At the SCAN level, MnI2 in P-3m1 shows a spin moment of manganese of 4.55 Bohr magnetons. As measured, it has an ordered moment of 4.6 μB (hexagonal, for Mn, neutron diffraction).
According to r2SCAN+rVV10, MnGeAs2 in I-42d has a spin moment of manganese of 4.06 Bohr magnetons.